Simulation summary

| crystal | space group | system | functional | remark | result | measured |
|---|---|---|---|---|---|---|
| bismuthinite (Bi₂S₃) | #62 | on the r2SCAN+rVV10 structure | G₀W₀@r²SCAN | - | calculated smallest valence-to-conduction band separation at the same k-point 2.01 eV | Bi2S3 (Pnma): smallest direct gap = 1.7 eV (electrodeposited film) |
| RbDy(SO₄)₂ | #52 | - | DFT-HSE06 | 4f levels left out | calculated smallest valence-to-conduction band separation at the same k-point 7.78 eV | - |
| C₁₀H₁₂CuN₈O | #2 | - | DFT-HSE06 | - | calculated smallest valence-to-conduction band separation at the same k-point 3.23 eV | - |
| MgZn2Se3 | Cc | - | DFT-HSE06 | - | calculated smallest valence-to-conduction band separation at the same k-point 2.84 eV | - |
| LiZnFeF6 | P321 | - | DFT-HSE06 | - | calculated smallest valence-to-conduction band separation at the same k-point 5.13 eV | - |
| Cs2LiPuF6 | Fm-3m | - | DFT-HSE06 | - | calculated smallest valence-to-conduction band separation at the same k-point 4.07 eV | - |
| Tb₃NTe₃ | #14 | - | DFT-HSE06 | 4f levels left out | calculated smallest valence-to-conduction band separation at the same k-point 1.73 eV; calculated E_g (with SOC) 1.55 eV; calculated smallest same-k valence-to-conduction gap with SOC 1.56 eV | - |
| ZnRe₂O₈ | #164 | - | DFT-HSE06 | - | calculated smallest valence-to-conduction band separation at the same k-point 5.65 eV; calculated E_g (with SOC) 5.55 eV; calculated smallest same-k valence-to-conduction gap with SOC 5.62 eV | - |
| Ag2TeSeS2 | Cc | - | DFT-HSE06 | - | calculated smallest valence-to-conduction band separation at the same k-point 1.70 eV; calculated E_g (with SOC) 1.63 eV; calculated smallest same-k valence-to-conduction gap with SOC 1.65 eV | - |
| LiCuMn₃Se₄ | #156 | - | DFT-HSE06 | - | calculated smallest valence-to-conduction band separation at the same k-point 1.98 eV | - |